First-principles data

Q: What does MACE-MPA-0 (machine-learned potential) give for trigonal Cd4SSeTe2 in P3m1?
A: The cell volume V is 260.1 Å³ and the number of formula units Z is 1.

Q: What does DFT-r2SCAN give for rhombohedral NaAg7Ta8O24 in R3?
A: The cell volume V (hexagonal axes, 120 atoms) is 1621 Å³.

Task: estimate the OFR2 result for tetragonal Cu2GaAlS4 in I-42m.
Answer: cell volume V 291.2 Å³ and number of atoms in the cell 16

Task: estimate the PET-OMAD-S (machine-learned potential) result for Mg4TeSe3 in P-43m.
Answer: cell volume V 222.7 Å³ and number of formula units Z 1

Q: What does HISS give for B20 PtAl in P213?
A: The cell volume V is 114.5 Å³, the number of atoms in the cell is 8 and the volume per atom is 14.32 Å³.

Task: estimate the DFT-r2SCAN result for tetragonal LiHgO in I4/mmm.
Answer: cell volume V (Z = 4) 204.1 Å³

Q: What does DFT-r2SCAN give for monoclinic TiAu8Zn2 in C2/m?
A: The cell volume V (Z = 2) is 367.2 Å³.

Task: estimate the DFT-r2SCAN result for orthorhombic TaVMo14 in Cmmm.
Answer: cell volume V (Z = 2) 499.5 Å³

Task: estimate the PET-OMat-S (machine-learned potential) result for CuSn4 in Ccce.
Answer: cell volume V (Z = 4) 500.5 Å³

Task: estimate the DFT-PBE result for marcasite-type osmium diphosphide.
Answer: cell volume V (Z = 2) 89.70 Å³ and volume per atom 14.95 Å³

Q: What does DFT-r2SCAN give for Cu4Sn in R-3m?
A: The cell volume V (hexagonal axes, Z = 3) is 218.4 Å³.

Task: estimate the PBE0 result for orthorhombic Ba2GdInSe5 in Cmc2_1.
Answer: cell volume V 1100 Å³ and number of formula units Z 4

Q: What does MACE-MPA-0 (machine-learned potential) give for Pb4MgSe2Te3 in R3m?
A: The cell volume V (hexagonal axes) is 943.2 Å³ and the number of atoms in the cell is 30.

Task: estimate the BEEF-vdW result for monoclinic TaSn3SSe7 in Pm.
Answer: cell volume V 344.8 Å³ and number of atoms in the cell 12

Q: What does DFT-r2SCAN give for tetragonal Zn2NiO4 in P4_122?
A: The cell volume V is 280.0 Å³ and the number of atoms in the cell is 28.

Q: What does DFT-r2SCAN give for tetragonal Cs2PdI4Cl2 in I4/mmm?
A: The cell volume V (18 atoms) is 706.9 Å³.

Q: What does DFT-r2SCAN give for TaV2 in P63/mmc?
A: The cell volume V (12 atoms) is 178.8 Å³.

Q: What does DFT-r2SCAN give for Fe4TiSi3 in P4/mmm?
A: The cell volume V is 85.50 Å³ and the number of atoms in the cell is 8.

Q: What does optB88-vdW give for hexagonal NiSn in P6_3/mmc?
A: The cell volume V is 70.96 Å³ and the number of atoms in the cell is 4.

Q: What does HSE06+D3 give for triclinic C26H10F2N4S2 in P-1?
A: The cell volume V (Z = 1) is 505.9 Å³.

Q: What does r2SCAN+D3(BJ) give for TiMoSe2Te2 in P3m1?
A: The cell volume V is 143.0 Å³ and the number of atoms in the cell is 6.

Q: What does DFT-PBE give for monoclinic WMo2Ni2 in C2/m?
A: The cell volume V (10 atoms) is 139.2 Å³ and the volume per atom is 13.92 Å³.

Task: estimate the DFT-HSE06 result for tetragonal NaLi3Be4Sb4 in I4mm.
Answer: cell volume V (24 atoms) 453.2 Å³

Task: estimate the r2SCAN+rVV10 result for LiTiIO6 in R-3.
Answer: cell volume V (hexagonal axes, 54 atoms) 634.5 Å³ and volume per atom 11.75 Å³

Task: estimate the rMS-RPBEl result for PbTiO3 in R3m.
Answer: cell volume V (hexagonal axes) 192.2 Å³ and number of formula units Z 3

Q: What does PET-MAD-S 1.6 (machine-learned potential) give for aluminum (Al)?
A: The cell volume V is 63.71 Å³, the number of atoms in the cell is 4 and the volume per atom is 15.93 Å³.

Task: estimate the LAK result for rhombohedral K3Li3P2 in R-3m.
Answer: cell volume V (hexagonal axes) 628.8 Å³, number of formula units Z 3 and volume per atom 26.20 Å³

Task: estimate the r2SCAN+rVV10 result for V2PO4N in Cc.
Answer: cell volume V 347.8 Å³, number of formula units Z 4 and volume per atom 10.87 Å³

Task: estimate the DFT-PBEsol result for tetragonal SrMnSi in P4/nmm.
Answer: cell volume V (Z = 2) 139.1 Å³

Task: estimate the PBE+D3(BJ) result for monoclinic WMo2VS6O2 in Cm.
Answer: cell volume V 387.0 Å³, number of atoms in the cell 24 and volume per atom 16.13 Å³

Q: What does PW91 give for rhombohedral SnGeSi6 in R3m?
A: The cell volume V (hexagonal axes) is 541.4 Å³, the number of formula units Z is 3 and the volume per atom is 22.56 Å³.

Task: estimate the DFT-r2SCAN result for orthorhombic CuInHfSe4 in Imma.
Answer: cell volume V 666.1 Å³ and number of formula units Z 4